Simulation summary

* Ba2MnPt3Sb4 (space group P-4m2, no. 115): r2SCAN+rVV10 states at the Fermi level 0.37 per eV per atom
* Y5Pd2Sb (space group I4/mcm, no. 140): DFT (r2SCAN) states at the Fermi level 0.63 per eV per atom